First-principles data

When Al4Cs2SiP6 (P-4m2) is calculated with r²SCAN, the magnetic moment is 0.00 μB per formula unit.

We ran HSE06 on V4O5 (I4/m) and found that its magnetic moment is 0.00 μB per formula unit.